- VWSi4 (space group P4/mmm): r²SCAN volume of the unit cell 77.92 Å³, number of formula units Z 1, volume per atom 12.99 Å³